DFT results

- WRu2Ir in Ama2: r²SCAN ⟨q_Bader⟩(W) 1.07 e, ⟨q_Bader⟩(Ru) -0.19 e, ⟨q_Bader⟩(Ir) -0.68 e
- VRhPdZn in P4mm: r²SCAN ⟨q_Bader⟩(V) 1.15 e, ⟨q_Bader⟩(Rh) -0.83 e, ⟨q_Bader⟩(Pd) -0.70 e, ⟨q_Bader⟩(Zn) 0.39 e
- NiPdRhS4 in Imma: r²SCAN ⟨q_Bader⟩(Ni) 0.72 e, ⟨q_Bader⟩(Pd) 0.33 e, ⟨q_Bader⟩(Rh) 0.59 e, ⟨q_Bader⟩(S) -0.41 e
- Au4Al2Sn in R-3m: r²SCAN ⟨q_Bader⟩(Au) -1.11 e, ⟨q_Bader⟩(Al) 1.92 e, ⟨q_Bader⟩(Sn) 0.59 e
- Rb3Nd2PmS6 in C2/m: r2SCAN+rVV10 ⟨q_Bader⟩(Rb) 0.80 e, ⟨q_Bader⟩(Nd) 1.96 e, ⟨q_Bader⟩(Pm) 1.96 e, ⟨q_Bader⟩(S) -1.38 e
- CaLaGe in P-62m: r²SCAN ⟨q_Bader⟩(Ca) 1.23 e, ⟨q_Bader⟩(La) 1.10 e, ⟨q_Bader⟩(Ge) -2.33 e
- EuCu2 in Imma: r²SCAN ⟨q_Bader⟩(Eu) 1.22 e, ⟨q_Bader⟩(Cu) -0.61 e
- FeSc2TiO6 in P1: r2SCAN+U ⟨q_Bader⟩(Fe) 1.47 e, ⟨q_Bader⟩(Sc) 2.10 e, ⟨q_Bader⟩(Ti) 2.36 e, ⟨q_Bader⟩(O) -1.34 e
- MnAgAu2 in Fm-3m: r²SCAN ⟨q_Bader⟩(Mn) 1.04 e, ⟨q_Bader⟩(Ag) 0.15 e, ⟨q_Bader⟩(Au) -0.59 e
- Sr6As3N in P21/c: r2SCAN+rVV10 ⟨q_Bader⟩(Sr) 1.37 e, ⟨q_Bader⟩(As) -2.06 e, ⟨q_Bader⟩(N) -2.06 e
- Y4CoPd3 in P4/mmm: r²SCAN ⟨q_Bader⟩(Y) 1.59 e, ⟨q_Bader⟩(Co) -1.48 e, ⟨q_Bader⟩(Pd) -1.63 e
- Na2U3S8 in C2/m: r2SCAN+rVV10 ⟨q_Bader⟩(Na) 0.88 e, ⟨q_Bader⟩(U) 2.17 e, ⟨q_Bader⟩(S) -1.03 e
- CaGeP in P4/nmm: r²SCAN ⟨q_Bader⟩(Ca) 1.45 e, ⟨q_Bader⟩(Ge) 0.01 e, ⟨q_Bader⟩(P) -1.45 e
- Ca2PtSi3 in Fmmm: r²SCAN ⟨q_Bader⟩(Ca) 1.43 e, ⟨q_Bader⟩(Pt) -1.92 e, ⟨q_Bader⟩(Si) -0.31 e
- PdTi4S8 in F-43m: r²SCAN ⟨q_Bader⟩(Pd) 0.32 e, ⟨q_Bader⟩(Ti) 1.84 e, ⟨q_Bader⟩(S) -0.96 e
- C11H8Br3HgN3O in C2/m: r2SCAN+rVV10 ⟨q_Bader⟩(Hg) 0.75 e, ⟨q_Bader⟩(C) 0.38 e, ⟨q_Bader⟩(O) -1.21 e, ⟨q_Bader⟩(N) -1.31 e, ⟨q_Bader⟩(H) 0.14 e, ⟨q_Bader⟩(Br) -0.30 e